Computed values

According to PBEsol+DMFT, Zr2V2PtSe10 (P3m1, trigonal) (cell parameters taken from Zr2Sn2PtSe10) has an electronic specific-heat coefficient γ of 134.77 mJ/(mol K²). According to PBEsol+DMFT, δ1-MoN has an electronic specific-heat coefficient γ of 3.018 mJ/(mol K²). At the PBEsol+DMFT level, Co2S (Cmcm, orthorhombic) shows an electronic specific-heat coefficient γ of 8.052 mJ/(mol K²). According to PBEsol+DMFT, HfNiGe (P-6m2, hexagonal) has an electronic specific-heat coefficient γ of 3.321 mJ/(mol K²). At the PBEsol+DMFT level, gamma′-Ni3Al (Pm-3m, cubic) shows an electronic specific-heat coefficient γ of 21.192 mJ/(mol K²). When it is measured, the Sommerfeld coefficient is 10.74 ×10⁻⁴ k_B/K per atom for Ni3Al (Cu3Au type, zero field, fit with spin-fluctuation term, low-temperature heat capacity). At the PBEsol+DMFT level, La3Ni2S6 (I4/mmm, tetragonal) ((001)-plane biaxial strain: +2.4%) shows an electronic specific-heat coefficient γ of 52.02 mJ/(mol K²). At the PBEsol+DMFT level, β-NbPt3 ((010)-plane biaxial strain: -2.4%) shows an electronic specific-heat coefficient γ of 4.144 mJ/(mol K²). According to PBEsol+DMFT, NbV2S3 (R32, rhombohedral) has an electronic specific-heat coefficient γ of 17.694 mJ/(mol K²).